First-principles data

cubic PtZrSi in F-43m; PBEsol; unit-cell volume (Z = 4) 223.4 Å³
rhombohedral BaCdC2O6 in R-3; r2SCANh; unit-cell volume (hexagonal axes) 414.6 Å³; number of atoms in the cell 30
21R-carborundum; LDA; unit-cell volume (hexagonal axes, 42 atoms) 439.6 Å³
monoclinic Ti2ZrHfO8 in P2; PET-OMat-S (machine-learned potential); unit-cell volume 156.6 Å³; number of formula units Z 1; volume per atom 13.05 Å³
SiO2 in Ama2; PBEsol; unit-cell volume (24 atoms) 368.0 Å³
hexagonal Al4Ti3Zr9 in P-6m2; r²SCAN; unit-cell volume (16 atoms) 318.4 Å³
trigonal Cu3CdO4 in P3m1; PBEsol; unit-cell volume (Z = 1) 97.65 Å³; volume per atom 12.21 Å³
monoclinic Al2Si2O7 in C2/m; HSE06; unit-cell volume 214.0 Å³; number of atoms in the cell 22